Computed values

formula & space group & functional & remark & result \\
\hline
hexagonal Mn2Au & P6222 & DFT (r2SCAN) & - & unit cell volume 143.7 Å³; number of atoms in the cell 9; volume per atom 15.97 Å³ \\
NbPdGe & P-6m2 & WC & - & unit cell volume 46.75 Å³; number of formula units Z 1; volume per atom 15.58 Å³ \\
quaternary Heusler MnCoNiSn & - & DFT (r2SCAN) & - & unit cell volume (16 atoms) 220.0 Å³ \\
tetragonal La2WO6 & I-42m & PBE0 & - & unit cell volume (18 atoms) 298.6 Å³ \\
cubic NbMnFeSn & F-43m & SCAN & - & unit cell volume 226.3 Å³; number of atoms in the cell 16 \\
triclinic Sb2SnTeSe4 & P1 & r2SCAN+D3(BJ) & - & unit cell volume 270.9 Å³; number of atoms in the cell 8; volume per atom 33.86 Å³ \\
2H graphite (carbon) & - & r2SCAN+rVV10 & - & unit cell volume 34.58 Å³; number of atoms in the cell 4 \\
tetragonal Sc4Ga2O & I4/mmm & DFT (r2SCAN) & - & unit cell volume 258.6 Å³; number of atoms in the cell 14 \\
SrP3 & C2/m & WC & - & unit cell volume (Z = 4) 342.4 Å³; volume per atom 21.40 Å³ \\
triclinic InNb3O6 & P-1 & DFT (r2SCAN) & - & unit cell volume 1115 Å³; number of formula units Z 8 \\
Sr4ScNbO8 & C2/m & DFT (PBE) & - & unit cell volume (28 atoms) 421.0 Å³; volume per atom 15.04 Å³ \\
trigonal CoAlNi & P3m1 & DFT (PBEsol) & - & unit cell volume 34.21 Å³; number of formula units Z 1 \\
RbK3ZnO3 & P1 & DFT (r2SCAN) & - & unit cell volume (Z = 1) 167.8 Å³; volume per atom 20.97 Å³ \\
cubic NaVN2 & Fd-3m & PET-OMat-S+D3(BJ) (machine-learned potential) & - & unit cell volume (Z = 8) 553.8 Å³ \\
monoclinic PbNiCl4 & C2/m & rev-vdW-DF2 & - & unit cell volume (Z = 2) 288.6 Å³ \\
tetragonal TiRuGe & P4/nmm & PET-MAD-S 1.6 (machine-learned potential) & - & unit cell volume (Z = 2) 96.88 Å³ \\
monoclinic MoMn2BiO8 & C2/m & PBE+U & - & unit cell volume 619.7 Å³; number of formula units Z 4 \\
perovskite caesium cadmium fluoride & - & r2SCAN+rVV10 & - & unit cell volume (5 atoms) 88.10 Å³ \\
orthorhombic Zr2FePt & Pmma & DFT (r2SCAN) & - & unit cell volume (8 atoms) 147.8 Å³ \\
ilmenite-type CuVO3 & R-3 & DFT (r2SCAN) & - & unit cell volume (hexagonal axes) 295.8 Å³; number of atoms in the cell 30; volume per atom 9.860 Å³ \\
orthorhombic manganese distannide (MnSn2) & Fddd & DFT (PBE) & not the ground state & unit cell volume 961.8 Å³; number of formula units Z 16 \\
tetragonal Zn2BiI & P4/mmm & DFT (r2SCAN) & - & unit cell volume 103.2 Å³; number of atoms in the cell 4 \\
cubic Cs2TlInF6 & Fm-3m & PET-MAD-S 1.6 (machine-learned potential) & - & unit cell volume (Z = 4) 841.0 Å³ \\
orthorhombic MnGaAl & Amm2 & DFT (r2SCAN) & - & unit cell volume 195.2 Å³; number of formula units Z 4 \\